Tl2GeSe3 (#2) was studied in r²SCAN+rVV10 with HSE06 band edges, where its p type limit above valence band equals -0.18 eV.